Crystal & Symmetry & Method & Result \\
\hline
Ca$_2$Cu$_4$SiGe & P$\bar{3}$m1 & PBEsol & volume of the conventional unit cell (8 atoms) 141.5 Å³ \\
CePbIn$_2$O$_6$ & R32 & PBE & cell volume (hexagonal axes, 30 atoms) 432.9 Å³; volume per atom 14.43 Å³ \\
La$_{12}$Co$_6$Si & Im$\bar{3}$ & r2SCAN & cell volume V (Z = 2) 1036 Å³ \\
TlScSe$_2$ & R$\bar{3}$m & r2SCAN+rVV10 & volume of the unit cell (hexagonal axes, Z = 3) 307.7 Å³ \\